Calculated properties

Formula & Space group & Functional & E$_{form}$ [eV/atom] \\
\hline
Ba$_3$SrPt$_8$ intermetallic & R3m & DFT (r2SCAN) & -0.88 \\
Ba$_3$SnTi$_2$O$_9$ (barium tin titanium oxide) & P$\bar{3}$m1 & SevenNet-0 (machine-learned potential) & -2.84 \\